{"compound": "Mg4Ag2Zn3", "space_group": "P-3m1, #164", "method": "r2SCAN", "unscreened Drude plasma frequency ħω_p [eV]": 7.14, "smallest eigenvalue of the unscreened plasma frequency tensor [eV]": 6.27, "lowest-energy plasmon [eV]": 10.71, "plasmonic FOM (−Re ε/Im ε) at 633 nm": 1.0, "solar absorptivity of the opaque material [%]": 20, "visible light transmittance of a 10 nm film [%]": 14}